First-principles data

Compound  Space group  Functional  Hole mass in the heaviest direction [m_e]  Hole density of states mass [m_e]  Effective density of valence states at 300 K [per cm³]
CuHg$_{2}$GaSe$_{4}$  I-4  HSE06 + spin-orbit coupling  0.68  0.95  2.3e+19